Q: What does r2SCAN give for ordered Rb0.125Li0.875Ge (P63mc)?
A: The E_form is -0.27 eV/atom.

Task: estimate the r2SCAN result for CdYCsTe3 (Cmcm).
Answer: E_form -1.32 eV/atom